Computed values

r²SCAN run on intermetallic Ag₅Au₆Bi (space group Immm) finished: E_hull = 52 meV atom⁻¹, E_coh = 3.11 eV per atom, electronic density of states at the Fermi level N(EF) = 0.28 per eV per atom, bare Sommerfeld coefficient = 7.8 mJ/(mol K²), density = 14.52 g/cc, ΔHf (incl. SOC) = 0.002 eV per atom